Compound; System; Theory; B0 [GPa]; observed
antifluorite Mg2Ge; under 4.5 GPa pressure; PBE; 69; Mg2Ge (Fm-3m) at ambient pressure: bulk modulus 54.6 GPa (Voigt average from measured stiffnesses)